| compound | space group | functional | total magnetic moment per atom [μB per atom] |
|---|---|---|---|
| manganese(II) fluorosulfate | P-3 | r²SCAN+U+rVV10 | 0.00 |
| Cu2FeAlO4 | P-3m1 | WC | 0.12 |
| CaAu | Cmcm | r²SCAN | 0.00 |
| orthorhombic gadolinium aluminate | - | r²SCAN | 0.00 |
| CaSc4Ge3O13 | P63 | r²SCAN | 0.00 |
| Ca5PuN4 | C2/m | r²SCAN | 0.00 |
| TiCo3 | R-3m | PBEsol+SOC | 0.66 |
| GeTeO5 | P21/c | r²SCAN+rVV10 | 0.00 |
| SrCo2As2 | I4/mmm | r²SCAN | 0.00 |
| Sr3VSi2O8 | P-3m1 | r²SCAN+U | 0.00 |
| MnCu7Al2Si2 | P2/c | r²SCAN | 0.00 |
| ScMn6Sn4Ge2 | P6/mmm | PBE | 0.97 |